DFT results

At the GGA-PBEsol level, In$_{2}$AlSb$_{3}$ in Imm2, #44 shows a unit-cell volume (Z = 2) of 391.6 Å³. According to PBE+D4, defect chalcopyrite ZnIn$_{2}$Se$_{4}$ has a unit-cell volume of 376.0 Å³ and a number of atoms in the cell of 14. According to r2SCAN+rVV10, PtNiSi in P4/nmm, #129 has a unit-cell volume (6 atoms) of 75.19 Å³ and a volume per atom of 12.53 Å³. At the r2SCAN+rVV10 level, Th$_{3}$N$_{3}$H$_{2}$ in R3m, #160 shows a unit-cell volume (hexagonal axes) of 373.7 Å³, a number of atoms in the cell of 24 and a volume per atom of 15.57 Å³. At the r2SCAN meta-GGA level, WAlO$_{4}$ in C2/m, #12 shows a unit-cell volume of 237.5 Å³ and a number of atoms in the cell of 24. According to r2SCAN meta-GGA, Hf$_{2}$Zr$_{3}$N$_{4}$ in P$\bar{3}$m1, #164 has a unit-cell volume (Z = 1) of 119.2 Å³. According to r2SCAN meta-GGA, La$_{2}$O$_{3}$ in R$\bar{3}$m, #166 has a unit-cell volume (hexagonal axes, 15 atoms) of 292.0 Å³. According to GGA-PBEsol, Pb4SSe2Te in Cmmm has a unit-cell volume of 462.0 Å³ and a number of formula units Z of 2.